La₃Zr₅Ta₂ in P2₁/m / r²SCAN / unit cell volume (Z = 8): 2130 Å³